DFT results

When B3 H12 K1 Sr1 (space group Pna2_1, no. 33) is calculated with r²SCAN, the isochoric specific heat at 298 K is 1.11 J/(g K). When La3Sb2O (space group Pnma) is calculated with r2SCAN+rVV10, the mean Bader basin volume (La) is 24.1 Å³, the mean Bader basin volume (Sb) is 45.3 Å³ and the mean Bader basin volume (O) is 14.4 Å³. When Ba3 Bi3 Sc1 (space group Cmce, no. 64) is calculated with r2SCAN+rVV10, the nearest neighbours (Sc–Bi) is 2.86 Å and the nearest neighbours (Ba–Bi) is 3.48 Å. We ran r²SCAN on Ga1 V1 Zn1 (space group P4/nmm, no. 129) and found that its field gradient Vzz (V) is 0.55 ×10²¹ V/m², its field gradient's asymmetry (V) is 0.00, its quadrupole coupling size (V) is 0.687 MHz, its highest NQR line (V) is 0.147 MHz, its field gradient Vzz (Zn) is -5.92 ×10²¹ V/m² and its field gradient's asymmetry (Zn) is 0.00. We ran r2SCAN+rVV10 on Cl6 In1 Sc1 (space group C2, no. 5) and found that its volume is 26 Å³ per atom. When C12H16B2Mg (space group P2_1/c, no. 14) is calculated with r2SCAN+rVV10, the nearest neighbours (C–H) is 1.08 Å, the nearest neighbours (B–C) is 1.53 Å and the nearest neighbours (Mg–C) is 2.36 Å. When C3H6N6O5 (space group P21/c) (at 6 GPa) is calculated with DD-r2SCANH, the calculated band gap is 4.2 eV. When Co1 In3 Pd4 (space group P2/m, no. 10) (+1.6% (001) biaxial strain) is calculated with r²SCAN, the density of states within about 0.4 eV of the Fermi level is 0.380 states/eV per atom, the largest spin moment on one atom is 1.951 μB, the energy relative to the unstrained cell is 4.009 meV/atom and the mean in-plane stress, positive in tension is 2.300 GPa. When PtSn4 (space group Ccce) is calculated with the RPA on the rivals' mixture (on r2SCAN's orbitals), the energy above the rivals' mixture by the RPA is -35 meV per atom. When amorphous Si50B45Al5 oxide is calculated with r2SCAN+rVV10 (remark: a learned potential made the glass; the cells have voids), the mean Born charge (Al) is 2.71 e, the mean Born charge (B) is 2.24 e, the mean Born charge (O) is -1.58 e and the mean Born charge (Si) is 3.25 e. When Al1 Ba2 Sc1 Se5 (space group Cmc2_1, no. 36) is calculated with r2SCAN+rVV10 shifted to the HSE06 gap, the calculated onset above band gap is 0.55 eV, the onset of direct absorption at 10 per μm is 3.51 eV, the direct absorption at 589 nm is 0.00 per μm and the efficiency of an ideal solar cell 0.5 μm thick by direct absorption is 5.4 %. We ran r2SCAN+rVV10 on Br1 Cl1 N1 Y2 (space group P3m1, no. 156) and found that its calculated band gap is 0.0 eV. When KVCl5 (space group Imm2) is calculated with r2SCAN+U+rVV10 shifted to the HSE06 gap, the refractive index at long wavelengths is 1.76, the electronic permittivity is 3.09, the refractive index at 589 nm is 1.83, the birefringence at long wavelengths is 0.072, the birefringence at 589 nm is 0.101 and the onset of direct absorption at 1 per μm is 2.77 eV. When Ag2HgSnTe2S2 (space group Fmm2) is calculated with r2SCAN+rVV10, the calculated band gap is 0.0 eV. When As1 Ge1 Zr4 (space group P4/mcc, no. 124) is calculated with r²SCAN, the energy of formation is -0.9 eV per atom. When Cr5 Fr1 S8 (space group C2/m, no. 12) is calculated with r²SCAN, the mean electron mass is 1.40 electron masses.